{"compound": "La3YN4", "space_group": "Pm-3m", "method": "rSCAN", "remark": "doubtful: it includes the strain energy of another functional's geometry", "LaN–YN mixing energy (Fm-3m endmembers as reference) [meV per atom]": 67.76}